DFT results

| crystal | symmetry | theory | remark | result |
|---|---|---|---|---|
| WMo2Se4S2 | P3m1 | HSE06+SOC | - | undoped Seebeck coefficient (a, 600 K) -489 μV/K; undoped Seebeck coefficient (a, 900 K) -322 μV/K |
| tetragonal BeCdGe₂P₄ | I-4 | r²SCAN+SOC | - | undoped Seebeck coefficient (600 K) -118 μV/K; undoped Seebeck coefficient (900 K) -31 μV/K |
| BaPt2P3 | P21/c | r²SCAN+SOC | The undoped crystal's own electrons and holes change the coefficient by 10 μV/K or more up to 10¹⁸ per cm³ at 300 K, up to 10²⁰ at 600 K and up to 10²⁰ at 900 K, and the second set's often at heavier doping and lower temperature too. Those values hang on the gap, and on giving electrons and holes the same relaxation time. r2SCAN usually makes a gap too narrow. HSE06 gives these bands a gap of 0.46 eV | undoped Seebeck coefficient (third, 300 K) -103 μV/K; undoped Seebeck coefficient (third, 600 K) -182 μV/K; undoped Seebeck coefficient (third, 900 K) -158 μV/K |
| orthorhombic calcium iridium boride (CaIr₂B₂) | Fddd | r²SCAN+SOC | The undoped crystal's own electrons and holes change the coefficient by 10 μV/K or more up to 10²¹ per cm³ at 300 K, up to 10²¹ at 600 K and up to 10²¹ at 900 K, and the second set's often at heavier doping and lower temperature too. Those values hang on the overlap, and on giving electrons and holes the same relaxation time. r2SCAN can close a real gap. HSE06 gives these bands no gap | undoped Seebeck coefficient (300 K) 11 μV/K; undoped Seebeck coefficient (600 K) 23 μV/K; undoped Seebeck coefficient (900 K) 30 μV/K |
| orthorhombic strontium indium phosphide (Sr₃In₂P₄) | Pnnm | HSE06+SOC | - | undoped Seebeck coefficient (a, 900 K) -110 μV/K; undoped Seebeck coefficient (c, 900 K) -476 μV/K |
| orthorhombic potassium copper vanadium sulfide (K₂CuVS₄) | Fddd | r²SCAN+SOC | The undoped crystal's own electrons and holes change the coefficient by 10 μV/K or more up to 10¹⁸ per cm³ at 900 K, and the second set's often at heavier doping and lower temperature too. Those values hang on the gap, and on giving electrons and holes the same relaxation time. r2SCAN usually makes a gap too narrow. HSE06 gives these bands a gap of 2.29 eV | undoped Seebeck coefficient (900 K) 304 μV/K |
| orthorhombic lead monosulfide (PbS) | Pnma | r²SCAN+SOC | The undoped crystal's own electrons and holes change the coefficient by 10 μV/K or more up to 10¹⁸ per cm³ at 900 K, and the second set's often at heavier doping and lower temperature too. Those values hang on the gap, and on giving electrons and holes the same relaxation time. r2SCAN usually makes a gap too narrow. HSE06 gives these bands a gap of 1.31 eV | undoped Seebeck coefficient (a, 600 K) -735 μV/K; undoped Seebeck coefficient (a, 900 K) -615 μV/K; undoped Seebeck coefficient (b, 600 K) 114 μV/K; undoped Seebeck coefficient (b, 900 K) 77 μV/K; undoped Seebeck coefficient (c, 600 K) 167 μV/K; undoped Seebeck coefficient (c, 900 K) 128 μV/K |
| rhombohedral bismuth magnesium telluride (Bi₂MgTe₄) | R-3m | r²SCAN+SOC | The undoped crystal's own electrons and holes change the coefficient by 10 μV/K or more up to 10¹⁹ per cm³ at 600 K and up to 10²⁰ at 900 K, and the second set's often at heavier doping and lower temperature too. Those values, of which some even have their sign reversed, hang on the gap, and on giving electrons and holes the same relaxation time. r2SCAN usually makes a gap too narrow. HSE06 gives these bands a gap of 0.32 eV | undoped Seebeck coefficient (300 K) -182 μV/K; undoped Seebeck coefficient (600 K) -92 μV/K; undoped Seebeck coefficient (900 K) -55 μV/K |
| orthorhombic palladium arsenide (Pd₂As) | Cmc2₁ | HSE06+SOC | - | undoped Seebeck coefficient (c, 300 K) -8 μV/K; undoped Seebeck coefficient (c, 600 K) -8 μV/K; undoped Seebeck coefficient (c, 900 K) -4 μV/K |
| monoclinic Cu₂ZnSnTeSe₃ | Cm | r²SCAN+SOC | The undoped crystal's own electrons and holes change the coefficient by 10 μV/K or more up to 10¹⁹ per cm³ at 300 K, up to 10²⁰ at 600 K and up to 10²⁰ at 900 K, and the second set's often at heavier doping and lower temperature too. Those values, of which some even have their sign reversed, hang on the overlap, and on giving electrons and holes the same relaxation time. r2SCAN can close a real gap. HSE06 gives these bands a gap of 0.48 eV | undoped Seebeck coefficient (third, 300 K) -87 μV/K; undoped Seebeck coefficient (third, 600 K) -80 μV/K; undoped Seebeck coefficient (third, 900 K) -46 μV/K |
| monoclinic bismuth indium sulfide (BiIn₃S₆) | P2₁/m | r²SCAN+SOC | - | undoped Seebeck coefficient (best conducting, 900 K) -641 μV/K |
| tetragonal Ca₅Sb₃F | I4/mcm | r²SCAN+SOC | The undoped crystal's own electrons and holes change the coefficient by 10 μV/K or more up to 10¹⁹ per cm³ at 900 K, and the second set's often at heavier doping and lower temperature too. Those values hang on the gap, and on giving electrons and holes the same relaxation time. r2SCAN usually makes a gap too narrow. HSE06 gives these bands a gap of 0.81 eV | undoped Seebeck coefficient (a, 600 K) 202 μV/K; undoped Seebeck coefficient (a, 900 K) 124 μV/K; undoped Seebeck coefficient (c, 600 K) -293 μV/K; undoped Seebeck coefficient (c, 900 K) -245 μV/K |
| monoclinic Cu₂In₂TeS₃ | C2 | r²SCAN+SOC | The undoped crystal's own electrons and holes change the coefficient by 10 μV/K or more up to 10¹⁹ per cm³ at 600 K and up to 10²⁰ at 900 K, and the second set's often at heavier doping and lower temperature too. Those values, of which some even have their sign reversed, hang on the gap, and on giving electrons and holes the same relaxation time. r2SCAN usually makes a gap too narrow. HSE06 gives these bands a gap of 1.01 eV | undoped Seebeck coefficient (best conducting, 300 K) -442 μV/K; undoped Seebeck coefficient (best conducting, 600 K) -203 μV/K; undoped Seebeck coefficient (best conducting, 900 K) -134 μV/K; undoped Seebeck coefficient (second, 300 K) -412 μV/K; undoped Seebeck coefficient (second, 600 K) -196 μV/K; undoped Seebeck coefficient (second, 900 K) -132 μV/K |
| Cu2GaAlS4 | I-42m | r²SCAN+SOC | - | undoped Seebeck coefficient (a, 900 K) -491 μV/K; undoped Seebeck coefficient (c, 900 K) -445 μV/K |
| monoclinic strontium calcium silicide (Sr₅Ca₃Si₄) | Pm | r²SCAN+SOC | The undoped crystal's own electrons and holes change the coefficient by 10 μV/K or more up to 10¹⁸ per cm³ at 600 K and up to 10¹⁹ at 900 K, and the second set's often at heavier doping and lower temperature too. Those values, of which some even have their sign reversed, hang on the gap, and on giving electrons and holes the same relaxation time. r2SCAN usually makes a gap too narrow. HSE06 gives these bands a gap of 0.84 eV | undoped Seebeck coefficient (600 K) -343 μV/K; undoped Seebeck coefficient (900 K) -274 μV/K |
| hexagonal Ba₃Sb₂P | P-62m | HSE06+SOC | - | undoped Seebeck coefficient (300 K) -622 μV/K; undoped Seebeck coefficient (600 K) -406 μV/K; undoped Seebeck coefficient (900 K) -339 μV/K |
| monoclinic silicon ditelluride (SiTe₂) | P2₁/c | r²SCAN+SOC | The undoped crystal's own electrons and holes change the coefficient by 10 μV/K or more up to 10¹⁸ per cm³ at 900 K, and the second set's often at heavier doping and lower temperature too. Those values hang on the gap, and on giving electrons and holes the same relaxation time. r2SCAN usually makes a gap too narrow. HSE06 gives these bands a gap of 1.17 eV | undoped Seebeck coefficient (best conducting, 600 K) -272 μV/K; undoped Seebeck coefficient (best conducting, 900 K) -270 μV/K; undoped Seebeck coefficient (second, 600 K) -80 μV/K; undoped Seebeck coefficient (third, 900 K) -96 μV/K |
| ZnInGaTe2Se2 | P1 | HSE06+SOC | - | undoped Seebeck coefficient (best conducting, 900 K) -421 μV/K; undoped Seebeck coefficient (second, 900 K) -787 μV/K; undoped Seebeck coefficient (third, 900 K) -746 μV/K |
| rhombohedral scandium indium sulfide (ScInS₂) | R-3m | HSE06+SOC | - | undoped Seebeck coefficient (a, 600 K) -102 μV/K; undoped Seebeck coefficient (a, 900 K) -118 μV/K; undoped Seebeck coefficient (c, 600 K) 493 μV/K; undoped Seebeck coefficient (c, 900 K) 350 μV/K |
| orthorhombic copper scandium hafnium sulfide (CuScHfS₄) | Imma | r²SCAN+SOC | The undoped crystal's own electrons and holes change the coefficient by 10 μV/K or more up to 10¹⁸ per cm³ at 300 K, up to 10¹⁹ at 600 K and up to 10²⁰ at 900 K, and the second set's often at heavier doping and lower temperature too. Those values, of which some even have their sign reversed, hang on the gap, and on giving electrons and holes the same relaxation time. r2SCAN usually makes a gap too narrow. HSE06 gives these bands a gap of 0.89 eV | undoped Seebeck coefficient (a, 300 K) -26 μV/K; undoped Seebeck coefficient (a, 600 K) -17 μV/K; undoped Seebeck coefficient (a, 900 K) -21 μV/K; undoped Seebeck coefficient (b, 300 K) -241 μV/K; undoped Seebeck coefficient (b, 600 K) -95 μV/K; undoped Seebeck coefficient (b, 900 K) -59 μV/K |
| hexagonal silver copper aluminum oxide (AgCuAl₂O₄) | P-6m2 | r²SCAN+SOC | The undoped crystal's own electrons and holes change the coefficient by 10 μV/K or more up to 10¹⁸ per cm³ at 900 K, and the second set's often at heavier doping and lower temperature too. Those values hang on the gap, and on giving electrons and holes the same relaxation time. r2SCAN usually makes a gap too narrow. HSE06 gives these bands a gap of 2.34 eV | undoped Seebeck coefficient (900 K) -242 μV/K |
| BiInS2 | C2/m | r²SCAN+SOC | The undoped crystal's own electrons and holes change the coefficient by 10 μV/K or more up to 10²⁰ per cm³ at 300 K, up to 10²⁰ at 600 K and up to 10²⁰ at 900 K, and the second set's often at heavier doping and lower temperature too. Those values hang on the overlap, and on giving electrons and holes the same relaxation time. r2SCAN can close a real gap. HSE06 gives these bands no gap | undoped Seebeck coefficient (third, 300 K) -16 μV/K; undoped Seebeck coefficient (third, 600 K) -66 μV/K; undoped Seebeck coefficient (third, 900 K) -121 μV/K |
| SrCaMgSbP | Cmc21 | HSE06+SOC | - | undoped Seebeck coefficient (900 K) -269 μV/K |
| monoclinic barium bismuth oxide | C2/m | r²SCAN+SOC | The undoped crystal's own electrons and holes change the coefficient by 10 μV/K or more up to 10¹⁸ per cm³ at 300 K, up to 10²⁰ at 600 K and up to 10²⁰ at 900 K, and the second set's often at heavier doping and lower temperature too. Those values, of which some even have their sign reversed, hang on the gap, and on giving electrons and holes the same relaxation time. r2SCAN usually makes a gap too narrow. HSE06 gives these bands a gap of 0.59 eV | undoped Seebeck coefficient (best conducting, 300 K) -135 μV/K; undoped Seebeck coefficient (best conducting, 600 K) -72 μV/K; undoped Seebeck coefficient (best conducting, 900 K) -62 μV/K; undoped Seebeck coefficient (second, 300 K) 55 μV/K; undoped Seebeck coefficient (second, 600 K) 21 μV/K; undoped Seebeck coefficient (second, 900 K) -8 μV/K |
| rhombohedral diantimony tritelluride | R-3m | HSE06+SOC | - | undoped Seebeck coefficient (300 K) -24 μV/K |
| monoclinic diarsenic pentasulfide (As₂S₅) | C2/c | r²SCAN+SOC | - | undoped Seebeck coefficient (best conducting, 900 K) -45 μV/K; undoped Seebeck coefficient (second, 900 K) -218 μV/K; undoped Seebeck coefficient (third, 900 K) -279 μV/K |
| orthorhombic copper scandium zirconium selenide (CuScZrSe₄) | Imma | r²SCAN+SOC | The undoped crystal's own electrons and holes change the coefficient by 10 μV/K or more up to 10¹⁹ per cm³ at 300 K, up to 10²⁰ at 600 K and up to 10²⁰ at 900 K, and the second set's often at heavier doping and lower temperature too. Those values, of which some even have their sign reversed, hang on the overlap, and on giving electrons and holes the same relaxation time. r2SCAN can close a real gap. HSE06 gives these bands a gap of 0.31 eV | undoped Seebeck coefficient (300 K) -16 μV/K; undoped Seebeck coefficient (600 K) -1 μV/K; undoped Seebeck coefficient (900 K) 2 μV/K |
| monoclinic RhSbS₄ | C2/m | r²SCAN+SOC | The undoped crystal's own electrons and holes change the coefficient by 10 μV/K or more up to 10¹⁸ per cm³ at 900 K, and the second set's often at heavier doping and lower temperature too. Those values hang on the gap, and on giving electrons and holes the same relaxation time. r2SCAN usually makes a gap too narrow. HSE06 gives these bands a gap of 1.69 eV | undoped Seebeck coefficient (600 K) 371 μV/K; undoped Seebeck coefficient (900 K) 244 μV/K |
| orthorhombic yttrium copper hafnium sulfide (YCuHfS₄) | Imma | r²SCAN+SOC | The undoped crystal's own electrons and holes change the coefficient by 10 μV/K or more up to 10¹⁹ per cm³ at 600 K and up to 10²⁰ at 900 K, and the second set's often at heavier doping and lower temperature too. Those values, of which some even have their sign reversed, hang on the gap, and on giving electrons and holes the same relaxation time. r2SCAN usually makes a gap too narrow. HSE06 gives these bands a gap of 0.99 eV | undoped Seebeck coefficient (a, 300 K) 49 μV/K; undoped Seebeck coefficient (a, 600 K) -23 μV/K; undoped Seebeck coefficient (a, 900 K) -62 μV/K; undoped Seebeck coefficient (b, 300 K) -433 μV/K; undoped Seebeck coefficient (b, 600 K) -217 μV/K; undoped Seebeck coefficient (b, 900 K) -147 μV/K |
| trigonal calcium zinc arsenide (CaZn₂As₂) | P-3m1 | r²SCAN+SOC | The undoped crystal's own electrons and holes change the coefficient by 10 μV/K or more up to 10¹⁸ per cm³ at 900 K, and the second set's often at heavier doping and lower temperature too. Those values hang on the gap, and on giving electrons and holes the same relaxation time. r2SCAN usually makes a gap too narrow. HSE06 gives these bands a gap of 1.18 eV | undoped Seebeck coefficient (a, 600 K) -372 μV/K; undoped Seebeck coefficient (a, 900 K) -287 μV/K; undoped Seebeck coefficient (c, 600 K) 594 μV/K; undoped Seebeck coefficient (c, 900 K) 405 μV/K |
| 4H-germanium | - | r²SCAN+SOC | The undoped crystal's own electrons and holes change the coefficient by 10 μV/K or more up to 10¹⁸ per cm³ at 300 K, up to 10¹⁹ at 600 K and up to 10²⁰ at 900 K, and the second set's often at heavier doping and lower temperature too. Those values, of which some even have their sign reversed, hang on the gap, and on giving electrons and holes the same relaxation time. r2SCAN usually makes a gap too narrow | undoped Seebeck coefficient (a, 300 K) -228 μV/K; undoped Seebeck coefficient (a, 600 K) -204 μV/K; undoped Seebeck coefficient (a, 900 K) -194 μV/K; undoped Seebeck coefficient (c, 900 K) -126 μV/K |
| orthorhombic lanthanum nickel oxide (La₄NiO₈) | Cmmm | r²SCAN+U+SOC | The undoped crystal's own electrons and holes change the coefficient by 10 μV/K or more up to 10¹⁹ per cm³ at 900 K, and the second set's often at heavier doping and lower temperature too. Those values hang on the gap, and on giving electrons and holes the same relaxation time. HSE06 gives these bands a gap of 2.18 eV | undoped Seebeck coefficient (600 K) -31 μV/K; undoped Seebeck coefficient (900 K) 47 μV/K |